MgPd2Sn (P4/mmm)
functional: r²SCAN
absolute value of the nuclear quadrupole coupling constant of palladium: 47.1 MHz
highest Pd NQR frequency: 13.7 MHz
principal component of the electric field gradient at the tin site: 8.24 ×10²¹ V/m²
(Vxx − Vyy)/Vzz at the Sn site: 0.00

Ca2BaSbAs (P4mm, No. 99)
functional: r2SCAN+rVV10
absolute value of the nuclear quadrupole coupling constant of calcium: 4.32 MHz
highest Ca NQR frequency: 0.920 MHz
principal component of the electric field gradient at the antimony site: -0.103 ×10²¹ V/m²
(Vxx − Vyy)/Vzz at the Sb site: 0.00
absolute value of the nuclear quadrupole coupling constant of antimony: 1.35 MHz
highest Sb NQR frequency: 0.405 MHz

Al2PdNi (P4/mmm, No. 123)
functional: r²SCAN
absolute value of the nuclear quadrupole coupling constant of palladium: 24.4 MHz
highest Pd NQR frequency: 7.32 MHz
principal component of the electric field gradient at the aluminum site: -0.05 ×10²¹ V/m²
(Vxx − Vyy)/Vzz at the Al site: 0.04
absolute value of the nuclear quadrupole coupling constant of aluminum: 0.174 MHz
highest Al NQR frequency: 0.052 MHz

ZnAgPdCa (R3m, No. 160)
functional: r²SCAN
absolute value of the nuclear quadrupole coupling constant of palladium: 112 MHz
highest Pd NQR frequency: 33.7 MHz
principal component of the electric field gradient at the silver site: 9.78 ×10²¹ V/m²
(Vxx − Vyy)/Vzz at the Ag site: 0.00
principal component of the electric field gradient at the zinc site: 7.05 ×10²¹ V/m²
(Vxx − Vyy)/Vzz at the Zn site: 0.00